First-principles data

formula	theory	shortest interatomic distance across the interface [Å]	interface dipole (ID) [eV]
hexagonal TaB2 (10-11)/tetragonal CuGaTe2 (110)	r²SCAN+rVV10	2.11	0.05